| Compound | Space group | Theory | Shear modulus of elasticity [GPa] | Tensile modulus [GPa] |
|---|---|---|---|---|
| copper gallium antimonide CuGaSb2 | Pca2_1, No. 29 | r2SCAN+rVV10 | 34 | 86 |